{"compound": "Mo", "space_group": "Im-3m", "method": "SCAN", "cell volume V [Å³]": 31.04, "number of atoms in the cell": 2}
{"compound": "TaAl", "space_group": "#123", "method": "GGA-PBEsol", "cell volume [Å³]": 32.86, "number of formula units Z": 1}
{"compound": "BaYMn₂O₅", "space_group": "#123", "method": "r2SCAN+U", "cell volume V [Å³]": 117.6, "number of formula units Z": 1}
{"compound": "CuNi₃S₄", "space_group": "#215", "method": "GGA-PBEsol", "volume of the conventional unit cell (Z = 1) [Å³]": 124.1}